DFT results

tetragonal ordered Fe$_2$Ga$_{0.5}$Al$_{2.5}$ in P4/mmm, moments aligned ferromagnetically by PBEsol → unit-cell edge length a 2.915 Å, c-axis lattice parameter 14.41 Å, mass density 5.804 g/cm³, ⟨d$_{NN}$⟩ 2.469 Å
rhombohedral Na$_3$Cr$_3$TaSe$_8$ in R$\bar{3}$m by r2SCAN → volume 22.2 Å3/atom